Calculated properties

Mg2Ag6In in P4_2/mnm by r²SCAN => nearest neighbours (Mg–Ag) 2.86 Å, nearest neighbours (Ag–In) 2.88 Å
SnGeO4 in I-4m2, +1% equibiaxial strain in (001) by PET-OMAD-S (machine-learned potential) => energy relative to the unstrained cell 1.774 meV/atom, mean in-plane stress, positive in tension 2.314 GPa
LiInMo3O8 in P3m1, Li_In defect, at the allowed chemical potentials that minimize its formation energy by r2SCAN with HSE06 band edges (remark: further charges may be stable) => formation energy with Fermi level at valence band top (charge -1) 3.38 eV, formation energy with Fermi level at valence band top (charge -2) 4.38 eV
Sc4ZrAl2 in R-3m by r²SCAN => quadrupole coupling size (Al) 2.49 MHz, highest NQR line (Al) 0.747 MHz
LaYIr2B2N2 in P4mm by r²SCAN => plasma frequency 2.92 eV, rms Fermi velocity 4.52 ×10⁵ m/s, resistivity times mean free path 30.1 ×10⁻¹⁶ Ω m², lowest plasma frequency 2.85 eV, highest plasma frequency 2.95 eV, resistivity times mean free path along best axis 27.7 ×10⁻¹⁶ Ω m²
LaRh2AsP in P4/nmm by r²SCAN => nearest neighbours (Rh–P) 2.36 Å, nearest neighbours (Rh–As) 2.48 Å, nearest neighbours (La–Rh) 3.24 Å
Sn2BiSb2 in R-3m by r2SCAN+rVV10 => shear modulus 25.5 GPa, Young's modulus 66.5 GPa, Poisson ratio 0.30, density 7.72 g/cm³, hydrostatic bulk modulus 56.2 GPa, universal anisotropy index 3.3
Sr6SbAs2I3 in C2/m, Sb-121 Moessbauer spectrometry by r2SCAN+rVV10 => isomer shift against InSb (Sb) 1.55 mm/s, quadrupole coupling (Sb) -2.25 mm/s, field gradient Vzz (Sb) 5.14 ×10²¹ V/m², field gradient's asymmetry (Sb) 0.01
SnIrSe4 in C2/m by r2SCAN+rVV10 => layer net moment 0.63 μB per formula unit, layer thickness between outermost nuclei 3.04 Å, layer spacing in the crystal 5.64 Å, shortest contact between layers 3.55 Å
Cd4Te3Se in P-43m, V_Cd defect by r2SCAN+rVV10 with HSE06 band edges => zero phonon line (electron capture at charge -1) 0.76 eV, relaxation energy (electron capture at charge -1) 0.35 eV, mean phonon energy (electron capture at charge -1) 11 meV, lower bound on the Huang Rhys factor (electron capture at charge -1) 31.6, classical barrier to nonradiative capture (electron capture at charge -1) 0.12 eV, emission peak if radiative (electron capture at charge -1) 0.41 eV
Ga3VO7 in R3m, T/K = 300 by r²SCAN => lattice thermal conductivity 4.1 W/(m K), isotopically pure lattice thermal conductivity 4.1 W/(m K), lattice thermal conductivity in 100 nm grains 3.1 W/(m K), lattice thermal diffusivity 1.6 mm²/s, isochoric heat capacity 2.56 MJ/(m³ K), heat capacity weighted anharmonic linewidth percent of frequency 4.0
CaCd2As2 in P-3m1, electron carriers by HSE06 + spin-orbit coupling => highest power factor over relaxation time (with a coefficient of at least 100 microvolt per K, 300 K) 1.2 ×10¹⁰ W/(m K² s), highest power factor over relaxation time (with a coefficient of at least 100 microvolt per K, 600 K) 6.1 ×10¹⁰ W/(m K² s)
Pd6Ag3Te in P2_1/m by Boltzmann equation in r2SCAN (remark: without scattering by electrons; metallic, and in good metals electrons carry most of the heat; the lattice part leaves out scattering by electrons, so may be too high) => ratio of the best direction's lattice thermal conductivity to the worst's at 300 K by the Boltzmann equation in r2SCAN 1.40, lattice thermal conductivity in its worst direction at 300 K by the Boltzmann equation in r2SCAN 1.15 W/(m K), mean lattice thermal conductivity in r2SCAN at 300 K 1.41 W/(m K)
LaPdCd2 in Cmcm by r²SCAN => electrons per atom (filled shells, La 5d) 2.5, band centre from the Fermi level (filled shells, La 5d) -2.18 eV, electrons per atom (filled shells, La 4f) 0.2, band centre from the Fermi level (filled shells, La 4f) -1.70 eV, electrons per atom (filled shells, Pd 4d) 9.4, band centre from the Fermi level (filled shells, Pd 4d) -3.23 eV
NbFeAl in Amm2 by r²SCAN => volume 14.5 Å³/atom
LaGaN in Cmcm by r²SCAN => plasma frequency 4.07 eV, rms Fermi velocity 7.11 ×10⁵ m/s, resistivity times mean free path 22.5 ×10⁻¹⁶ Ω m², lowest plasma frequency 1.74 eV, highest plasma frequency 5.08 eV, resistivity times mean free path along best axis 14.9 ×10⁻¹⁶ Ω m²